{"formula": "Cs3Rb3CdI8", "sg": "R-3m", "xc": "r2SCAN+rVV10", "formation energy [eV/atom]": -1.50}
{"formula": "orthorhombic NpCo2B6", "sg": "#71", "xc": "r²SCAN", "nearest neighbours (B–B) [Å]": 1.70, "nearest neighbours (Co–B) [Å]": 2.02, "nearest neighbours (Np–B) [Å]": 2.69}
{"formula": "Mn2FeTaO6", "sg": "R3", "xc": "HSE", "theoretical band gap [eV]": 2.88}
{"formula": "monoclinic K2LiPa3S8", "sg": "#8", "xc": "HSE", "theoretical least direct gap [eV]": 0.70}
{"formula": "In7GaSe5S3", "case": "freestanding sheet", "xc": "GGA-PBEsol", "remark": "doubtful", "ionization energy [eV]": 6.02}
{"formula": "monoclinic Ni7Cu2", "sg": "#12", "xc": "GGA-PBEsol", "volume [Å³/atom]": 10.6}
{"formula": "trigonal Hf3TiAs2P2", "sg": "#156", "xc": "r²SCAN", "mean Bader basin volume (Hf) [Å³]": 13.5, "mean Bader basin volume (Ti) [Å³]": 10.2, "mean Bader basin volume (As) [Å³]": 24.9, "mean Bader basin volume (P) [Å³]": 22.2}
{"formula": "Sc4CoCu3", "sg": "P4/mmm", "xc": "r²SCAN", "elastic constant C13 [GPa]": 68.97, "elastic constant C33 [GPa]": 149.3, "elastic constant C44 [GPa]": 50.19, "largest spin moment on one atom [μB]": 1.313, "Poisson's ratio (Hill average)": 0.287, "longitudinal speed of sound in a polycrystal [km/s]": 5.463}